First-principles data

When IrBiP (space group P2$_{1}$/c) (at T = 600 K) is calculated with r²SCAN, the median free path (heat carriers) is 64 nm, the median speed (heat carriers) is 2.3 km/s and the median lifetime (heat carriers) is 28 ps.
We ran r2SCAN+U on K$_{2}$CoF$_{4}$ (space group C2/m) (at T = 300 K) and found that its median free path (heat carriers) is 5.6 nm, its median speed (heat carriers) is 2.6 km/s and its median lifetime (heat carriers) is 2.0 ps.
We ran r²SCAN on MgZrTeO$_{6}$ (space group P-31c) (at T = 300 K) and found that its median free path (heat carriers) is 25 nm, its median speed (heat carriers) is 3.2 km/s and its median lifetime (heat carriers) is 5.8 ps.
When BaPtGeO$_{6}$ (space group P312) (at T = 600 K) is calculated with r²SCAN, the median free path (heat carriers) is 9.5 nm, the median speed (heat carriers) is 2.3 km/s and the median lifetime (heat carriers) is 4.4 ps.
We ran r2SCAN+U on LaCrTeO$_{6}$ (space group P-31c) (at T = 300 K) and found that its median free path (heat carriers) is 25 nm, its median speed (heat carriers) is 2.7 km/s and its median lifetime (heat carriers) is 9.8 ps.
When TmNbO4 (space group C2/c) (at 600 K) is calculated with r²SCAN, the median free path (heat carriers) is 7.0 nm, the median speed (heat carriers) is 2.8 km/s and the median lifetime (heat carriers) is 2.3 ps.
We ran r2SCAN+U on sarcopside Fe3(PO4)2 (space group P21/c) (at 300 K) and found that its median free path (heat carriers) is 34 nm, its median speed (heat carriers) is 3.0 km/s and its median lifetime (heat carriers) is 8.6 ps.
We ran r²SCAN on Ce$_{3}$CuSiS$_{7}$ (space group P6$_{3}$) (at T = 600 K) and found that its median free path (heat carriers) is 31 nm, its median speed (heat carriers) is 2.5 km/s and its median lifetime (heat carriers) is 7.8 ps.
When SrPdPt$_{2}$O$_{6}$ (space group Cmmm) (at T = 600 K) is calculated with r²SCAN, the median free path (heat carriers) is 67 nm, the median speed (heat carriers) is 2.8 km/s and the median lifetime (heat carriers) is 19 ps.
When rutile NiF$_{2}$ (at T = 600 K) is calculated with r2SCAN+U, the median free path (heat carriers) is 9.7 nm, the median speed (heat carriers) is 3.0 km/s and the median lifetime (heat carriers) is 2.9 ps.
When AlB2-type CrB$_{2}$ (space group P6/mmm) (at T = 300 K) is calculated with r²SCAN, the median free path (heat carriers) is 300 nm, the median speed (heat carriers) is 5.9 km/s and the median lifetime (heat carriers) is 53 ps.
When CsMnF$_{4}$ (space group P4/n) (at T = 300 K) is calculated with r2SCAN+U, the median free path (heat carriers) is 1.1 nm, the median speed (heat carriers) is 1.7 km/s and the median lifetime (heat carriers) is 0.68 ps.
We ran r²SCAN on Ca$_{2}$ZrSnO$_{6}$ (space group R3) (at T = 300 K) and found that its median free path (heat carriers) is 49 nm, its median speed (heat carriers) is 3.6 km/s and its median lifetime (heat carriers) is 10 ps.
When rorisite (CaClF) (at T = 300 K) is calculated with r²SCAN, the median free path (heat carriers) is 4.8 nm, the median speed (heat carriers) is 2.9 km/s and the median lifetime (heat carriers) is 1.8 ps.
We ran r2SCAN+U on Mg$_{14}$NiMnO$_{16}$ (space group P4/mmm) (at T = 600 K) and found that its median free path (heat carriers) is 67 nm, its median speed (heat carriers) is 5.8 km/s and its median lifetime (heat carriers) is 12 ps.
We ran r²SCAN on ThNF (space group R-3m) (at T = 300 K) and found that its median free path (heat carriers) is 37 nm, its median speed (heat carriers) is 2.5 km/s and its median lifetime (heat carriers) is 14 ps.
When NiV$_{2}$O$_{6}$ (space group C2/m) (at T = 600 K) is calculated with r2SCAN+U, the median free path (heat carriers) is 3.2 nm, the median speed (heat carriers) is 3.5 km/s and the median lifetime (heat carriers) is 0.95 ps.
We ran r²SCAN on IrSbTe (space group P2$_{1}$3) (at T = 300 K) and found that its median free path (heat carriers) is 75 nm, its median speed (heat carriers) is 2.4 km/s and its median lifetime (heat carriers) is 34 ps.
We ran r²SCAN on Mg$_{6}$Sn$_{2}$Ge (space group Immm) (at T = 600 K) and found that its median free path (heat carriers) is 22 nm, its median speed (heat carriers) is 2.6 km/s and its median lifetime (heat carriers) is 6.8 ps.
When NbOI$_{2}$ (space group C2) (at T = 600 K) is calculated with r2SCAN+rVV10, the median free path (heat carriers) is 15 nm, the median speed (heat carriers) is 2.7 km/s and the median lifetime (heat carriers) is 6.9 ps.
We ran r²SCAN on CaBiO$_{2}$Cl (space group P2$_{1}$/m) (at T = 600 K) and found that its median free path (heat carriers) is 7.7 nm, its median speed (heat carriers) is 2.0 km/s and its median lifetime (heat carriers) is 4.1 ps.
We ran r2SCAN+U on Mg$_{2}$Mn$_{3}$O$_{8}$ (space group C2/m) (at T = 600 K) and found that its median free path (heat carriers) is 20 nm, its median speed (heat carriers) is 4.7 km/s and its median lifetime (heat carriers) is 3.9 ps.
When Ba$_{4}$PdTi$_{2}$O$_{10}$ (space group Cmce) (at T = 600 K) is calculated with r²SCAN, the median free path (heat carriers) is 3.3 nm, the median speed (heat carriers) is 2.4 km/s and the median lifetime (heat carriers) is 1.8 ps.
When B20 OsSi (at T = 300 K) is calculated with r²SCAN, the median free path (heat carriers) is 50 nm, the median speed (heat carriers) is 2.5 km/s and the median lifetime (heat carriers) is 19 ps.